First-principles data

Calculations on NaAg2ZnF6 (P21/c) with r²SCAN yield a transport spin polarization P_t of -100 %.